crystal & space group & method & result \\
\hline
AlAm3S6 & Cmc21 & r²SCAN & DOS(E_F) (with SOC) 0.51 per eV per atom \\
LiPaU2S4 & P2/m & r²SCAN & DOS(E_F) (with SOC) 0.67 per eV per atom \\
Ho5Au2Bi & I4/mcm & r²SCAN & DOS(E_F) (with SOC) 0.79 per eV per atom \\
Ni9Pt2Cu & P4/mmm & r²SCAN & DOS(E_F) (with SOC) 1.11 per eV per atom; cohesive energy including spin-orbit coupling 4.64 eV atom⁻¹ \\
BiAlOsO6 & P312 & r²SCAN & DOS(E_F) (with SOC) 0.17 per eV per atom \\
Fe7SnN2 & P4/mmm & r²SCAN & DOS(E_F) (with SOC) 0.46 per eV per atom \\
Mg4ZnSn3 & P4/mmm & r²SCAN & DOS(E_F) (with SOC) 0.37 per eV per atom \\
La2MgPt3Zn4 & P-4m2 & r²SCAN & DOS(E_F) (with SOC) 0.52 per eV per atom; cohesive energy including spin-orbit coupling 3.83 eV atom⁻¹ \\
Mg2Pt3Ge2 & R3m & r²SCAN & DOS(E_F) (with SOC) 0.61 per eV per atom \\
Y2Cu3Au & Fmmm & r²SCAN & DOS(E_F) (with SOC) 0.50 per eV per atom \\
La3Pt6Zn2 & Im-3m & r²SCAN & DOS(E_F) (with SOC) 0.50 per eV per atom; cohesive energy including spin-orbit coupling 5.10 eV atom⁻¹ \\
SrY4Au5 & P4/mmm & r²SCAN & DOS(E_F) (with SOC) 0.48 per eV per atom \\
Hf2CuP & P21/m & r²SCAN & DOS(E_F) (with SOC) 0.51 per eV per atom; cohesive energy including spin-orbit coupling 5.70 eV atom⁻¹ \\
YScPt4Ga2 & P-6m2 & r²SCAN & DOS(E_F) (with SOC) 0.51 per eV per atom \\
Pt2Sb & C2/m & r²SCAN & DOS(E_F) (with SOC) 0.49 per eV per atom \\
TiPd9Te2 & P4/mmm & r²SCAN & DOS(E_F) (with SOC) 0.72 per eV per atom \\